Computed values

1. rhombohedral CdGa4SSb4 (R3m), valence-band holes: r²SCAN+SOC (remark: The undoped crystal's own electrons and holes change the coefficient by 10 μV/K or more up to 10¹⁸ per cm³ at 600 K and up to 10¹⁹ at 900 K, and the second set's often at heavier doping and lower temperature too. Those values, of which some even have their sign reversed, hang on the gap, and on giving electrons and holes the same relaxation time. r2SCAN usually makes a gap too narrow. HSE06 gives these bands a gap of 0.55 eV) maximum S²σ/τ at 300 K 3.2 ×10¹⁰ W/(m K² s), maximum S²σ/τ at 600 K 9.0 ×10¹⁰ W/(m K² s), maximum S²σ/τ at 900 K 16 ×10¹⁰ W/(m K² s)
2. monoclinic Cu2S2TeZr (C2/m), valence-band holes: r²SCAN+SOC (remark: The undoped crystal's own electrons and holes change the coefficient by 10 μV/K or more up to 10¹⁹ per cm³ at 600 K and up to 10¹⁹ at 900 K, and the second set's often at heavier doping and lower temperature too. Those values hang on the gap, and on giving electrons and holes the same relaxation time. r2SCAN usually makes a gap too narrow. HSE06 gives these bands a gap of 0.65 eV) maximum S²σ/τ at 300 K 6.7 ×10¹⁰ W/(m K² s), maximum S²σ/τ at 600 K 13 ×10¹⁰ W/(m K² s), maximum S²σ/τ at 900 K 16 ×10¹⁰ W/(m K² s)
3. TmMgSn (I4/mmm), electrons: HSE06 maximum S²σ/τ at 300 K 0.31 ×10¹⁰ W/(m K² s), maximum S²σ/τ at 600 K 0.17 ×10¹⁰ W/(m K² s), maximum S²σ/τ at 900 K 0.082 ×10¹⁰ W/(m K² s)
4. MgHgSe2 (Cm), holes: r²SCAN+SOC (remark: The undoped crystal's own electrons and holes change the coefficient by 10 μV/K or more up to 10¹⁸ per cm³ at 900 K, and the second set's often at heavier doping and lower temperature too. Those values hang on the gap, and on giving electrons and holes the same relaxation time. r2SCAN usually makes a gap too narrow. HSE06 gives these bands a gap of 1.43 eV) maximum S²σ/τ at 300 K 7.5 ×10¹⁰ W/(m K² s), maximum S²σ/τ at 600 K 22 ×10¹⁰ W/(m K² s), maximum S²σ/τ at 900 K 38 ×10¹⁰ W/(m K² s)
5. orthorhombic BeN2Sn (Pna21), valence-band holes: HSE06+SOC peak thermoelectric power factor per relaxation time at 300 K for a thermopower magnitude of 100 μV/K or more 7.0 ×10¹⁰ W/(m K² s)
6. orthorhombic O5Ta2 (Pmmn), valence-band holes: r²SCAN+SOC maximum S²σ/τ at 300 K 12 ×10¹⁰ W/(m K² s), maximum S²σ/τ at 600 K 31 ×10¹⁰ W/(m K² s), maximum S²σ/τ at 900 K 46 ×10¹⁰ W/(m K² s)
7. monoclinic FO3SeY (P21/m), n-type conduction: HSE06+SOC maximum S²σ/τ at 300 K 6.9 ×10¹⁰ W/(m K² s), maximum S²σ/τ at 600 K 18 ×10¹⁰ W/(m K² s), maximum S²σ/τ at 900 K 30 ×10¹⁰ W/(m K² s)
8. RbZn(HSeO3)2Cl (P2/c), electrons: r²SCAN+SOC maximum S²σ/τ at 300 K 4.1 ×10¹⁰ W/(m K² s), maximum S²σ/τ at 600 K 9.0 ×10¹⁰ W/(m K² s), maximum S²σ/τ at 900 K 14 ×10¹⁰ W/(m K² s)
9. tetragonal Cd2Hg2Se5Zn (I-4m2), valence-band holes: r²SCAN+SOC (remark: The undoped crystal's own electrons and holes change the coefficient by 10 μV/K or more up to 10¹⁹ per cm³ at 600 K and up to 10²⁰ at 900 K, and the second set's often at heavier doping and lower temperature too. Those values, of which some even have their sign reversed, hang on the gap, and on giving electrons and holes the same relaxation time. r2SCAN usually makes a gap too narrow. HSE06 gives these bands a gap of 0.68 eV) maximum S²σ/τ at 300 K 5.4 ×10¹⁰ W/(m K² s), maximum S²σ/τ at 600 K 16 ×10¹⁰ W/(m K² s), maximum S²σ/τ at 900 K 31 ×10¹⁰ W/(m K² s)
10. monoclinic Bi2Ca2O2S3 (C2/m), n-type conduction: r²SCAN+SOC maximum S²σ/τ at 300 K 19 ×10¹⁰ W/(m K² s), maximum S²σ/τ at 600 K 29 ×10¹⁰ W/(m K² s), maximum S²σ/τ at 900 K 36 ×10¹⁰ W/(m K² s)
11. orthorhombic AsPRu (Pmn21), valence-band holes: r²SCAN+SOC (remark: The undoped crystal's own electrons and holes change the coefficient by 10 μV/K or more up to 10¹⁹ per cm³ at 600 K and up to 10²⁰ at 900 K, and the second set's often at heavier doping and lower temperature too. Those values hang on the gap, and on giving electrons and holes the same relaxation time. r2SCAN usually makes a gap too narrow. HSE06 gives these bands a gap of 0.95 eV) maximum S²σ/τ at 300 K 20 ×10¹⁰ W/(m K² s), maximum S²σ/τ at 600 K 59 ×10¹⁰ W/(m K² s), maximum S²σ/τ at 900 K 91 ×10¹⁰ W/(m K² s)
12. B1 ClRb, n-type conduction: r²SCAN+SOC maximum S²σ/τ at 300 K 2.7 ×10¹⁰ W/(m K² s), maximum S²σ/τ at 600 K 7.6 ×10¹⁰ W/(m K² s), maximum S²σ/τ at 900 K 14 ×10¹⁰ W/(m K² s)